Computed values

1. CaMgSbI (R-3m), sheet, 1 layer: rMS-RPBEl surface EA 3.44 eV
2. B1 NaH, n-type conduction: r2SCAN with spin–orbit coupling Seebeck coefficient (1e+18 cm⁻³ doping, 300 K) -549 μV/K, Seebeck coefficient (1e+19 cm⁻³ doping, 300 K) -352 μV/K, Seebeck coefficient (1e+20 cm⁻³ doping, 300 K) -167 μV/K, Seebeck coefficient (1e+21 cm⁻³ doping, 300 K) -46 μV/K
3. Nb4SnBa6O18 (R-3m, rhombohedral), Nb antisite on the Sn site: DD-RSH-CAM trap level Et − Ev (1+/0) 4.49 eV, trap depth Ec − Et (1+/0) 1.37 eV, trap level Et − Ev (0/1-) 4.72 eV, trap depth Ec − Et (0/1-) 1.14 eV
4. Al4InPAs4 (R3m, rhombohedral), under uniaxial strain of -1.5% in the [0001] direction: SevenNet-l3i5 (machine-learned potential) V/N 23.9 Å³ per atom
5. Al2PdLa8 (C2/m, monoclinic): DFT (r2SCAN) aluminum 3p occupation number per atom 2.1, centroid of the occupied Al 3p PDOS (EF = 0) -1.37 eV
6. NaP2 (C2/m, monoclinic): DFT (r2SCAN) minimum P–P interatomic distance 2.20 Å, Na–P nearest-neighbor distance 2.95 Å
7. B19 PtMo(1 1 0) slab, 4.6 Å slab: hybrid DFT (HSE06) electron work function 4.80 eV
8. RhSeCl (P3m1, trigonal): r2SCAN+rVV10 formation enthalpy -0.76 eV per atom